Computed values

crystal & symmetry & case & method & remark & result & experiment \\
\hline
CuBSe₂ (101) covered by ScAl₃N₄ (010) [wurtzite (11-20)] & - & - & r2SCAN+rVV10 & - & ideal work of separation 1.30 J m⁻²; shortest interfacial contact distance 1.89 Å; interface dipole potential -1.06 eV & - \\
PdSO₄ & C2/c & - & r2SCAN & - & E_f -1.06 eV/atom & - \\
Ta₀.₅Sc₀.₅CoGe & Pnma & configurationally random alloy & r2SCAN & - & ΔE_mix 23.4 meV/atom; interaction parameter of mixing Ω_mix 0.281 eV per shared site; ρ 9.29 g/cm3; volume expansion relative to Vegard's rule -0.1 % & - \\
Cd₂GeSe₄ & I4̄2m & - & TASK & - & calculated energy band gap 2.59 eV & - \\
Fe3Si & Fm-3m & -2.4% uniaxial strain along [001], other dimensions held & HISS & - & calculated energy band gap 0.00 eV & unstrained Fe3Si (Fm-3m): band gap 0 eV (metallic, no gap) \\
potassium neodymium bismuth selenide K₃NdBi₂Se₆ & C2/m & - & r2SCAN+rVV10 & - & average net Bader charge per K atom 0.80 e; average net Bader charge per Nd atom 1.89 e; average net Bader charge per Bi atom 1.20 e; average net Bader charge per Se atom -1.11 e & - \\
intermetallic Ba₄Pd₂Ag & Cm & - & r2SCAN & - & plasma energy 2.02 eV; v_F,rms 3.47 ×10⁵ m/s; λ × ρ_0 45.3 ×10⁻¹⁶ Ω m²; ħω_p,min 1.49 eV; Drude plasma energy (maximum over directions) 2.34 eV; ρλ product along the best axis 36.0 ×10⁻¹⁶ Ω m² & - \\
strontium silver platinum oxide Sr₃AgPtO₆ & R3̄c & - & r2SCAN & - & magnetic moment 0.00 μB/atom & - \\
MnSbSe₂Cl & C2/m & - & HSE06 & - & calculated energy band gap 1.76 eV & - \\
corundum-type In2O3 & R-3c & In vacancy & r2SCAN with HSE06 band edges & further charges may be stable & N_unpaired (q = +3) 0.00; N_unpaired (q = +2) 1; N_unpaired (q = +1) 2; N_unpaired (q = -2) 1; N_unpaired (q = -3) 0.00 & - \\
cobalt boride Co₂B & I4/mcm & - & PET-OMat-S (machine-learned potential) & - & bulk elastic modulus 259 GPa & - \\
NbMo₃S₂Se₆ & P3m1 & - & LDA & - & volume 19.1 A^3/atom & - \\